DFT results

We ran r2SCAN+rVV10 on monoclinic Ga5TlI6 (space group C2/m) and found that its calculated minimum vertical band gap in the presence of SOC is 1.49 eV.